Simulation summary

| crystal | symmetry | system | theory | remark | result |
|---|---|---|---|---|---|
| gamma-Y2Si2O7 | - | Mg-for-Y substitution (Mg_Y) | r2SCAN with HSE06 band edges | further charges may be stable | E(0/−) - E_VBM 1.70 eV; E_CBM - E(0/−) 5.03 eV |
| Ga2Fe3Cr3 | Pmmm, no. 47 | - | DFT (PBEsol) | doubtful | ρ_calc 8.266 g cm⁻³; mean nearest-neighbor separation 2.447 Å; cell length a 3.079 Å; b 3.930 Å; c-axis length 7.685 Å; average distance from the Cr site to its 12 nearest neighbors 2.565 Å |
| amorphous aluminum silicon yttrium oxide (Si/(Al+Si+Y) = 0.42, Y/(Al+Si+Y) = 0.14) | - | - | a learned potential | - | volumetric mass density 2.941 g cm⁻³; total atom concentration 75.575 atoms/nm³; coordination number averaged over all cations 4.485 |
| Cs2In6Ge3Te14 | P-3m1 | - | r2SCAN+rVV10 shifted to the HSE06 gap | - | calculated energy difference ΔE (absorption onset minus band gap) 0.78 eV; energy at which direct absorption first reaches 10 per micrometre 2.58 eV; absorption coefficient at 589 nm from direct transitions 2.9 per μm; ideal solar cell efficiency η (thickness L = 0.5 μm, direct absorption) 15.5 % |
| TiCrC | P-62m | - | r2SCAN meta-GGA | - | g(E_F) 0.21 per eV per atom |
| UK4O5 | P-1, no. 2 | conduction electrons | HSE06 + SOC | The electrons are so heavy that they may hop rather than move in bands, which the calculation assumes | Seebeck coefficient α for a doping density of 1e+18/cm³ at 600 K -762 μV/K; Seebeck coefficient α for a doping density of 1e+19/cm³ at 600 K -564 μV/K; Seebeck coefficient α for a doping density of 1e+20/cm³ at 600 K -364 μV/K; Seebeck coefficient α for a doping density of 1e+21/cm³ at 600 K -156 μV/K |
| PtP2S6 | C2, no. 5 | H in an interstitial position (H_i) | DD-RSH-CAM | - | E(+/0) - E_VBM 1.40 eV; E_CBM - E(+/0) 0.69 eV; E(0/−) - E_VBM 1.70 eV; E_CBM - E(0/−) 0.39 eV |
| In2Sc2Te3Se | R3m, no. 160 | - | r2SCAN meta-GGA | - | average volume per atom 29.5 Å³ per atom |